[r2SCAN+rVV10] triclinic MgSiO₅C (space group P1): ρ_calc = 2.62 g/cm3, energy above the lowest-energy combination of other phases = 181 meV atom⁻¹, cohesive energy = 5.95 eV per atom
[r2SCAN meta-GGA] rhombohedral Sc₃LuO₆ (space group R3): ρ_calc = 5.44 g/cm3, energy above the lowest-energy combination of other phases = 11 meV atom⁻¹, cohesive energy = 7.19 eV per atom
[r2SCAN+U] monoclinic Ni₃Mg₄CuO₈ (space group C2/m): ρ_calc = 5.20 g/cm3, energy above the lowest-energy combination of other phases = 36 meV atom⁻¹
[r2SCAN+U+rVV10] Pb3TiO4 (space group Pmc21): ρ_calc = 9.15 g/cm3, energy above the lowest-energy combination of other phases = 108 meV atom⁻¹, density of states at the Fermi energy = 0.02 per eV per atom